| crystal | space group | functional | result |
|---|---|---|---|
| Ti5AlSb2 | I4/mcm | r2SCAN meta-GGA | average QTAIM charge of Ti 0.93 e; average QTAIM charge of Al -1.24 e; average QTAIM charge of Sb -1.71 e |
| BiMnS2Br | C2/m | r2SCAN meta-GGA | average QTAIM charge of Bi 1.36 e; average QTAIM charge of Mn 1.31 e; average QTAIM charge of S -0.99 e; average QTAIM charge of Br -0.68 e |
| Np3Si2 | P4/mbm, No. 127 | r2SCAN meta-GGA | average QTAIM charge of Np 0.89 e; average QTAIM charge of Si -1.33 e |
| TlAgOsCl6 | C2, No. 5 | r²SCAN+rVV10 | average QTAIM charge of Tl 0.79 e; average QTAIM charge of Ag 0.62 e; average QTAIM charge of Os 1.52 e; average QTAIM charge of Cl -0.49 e |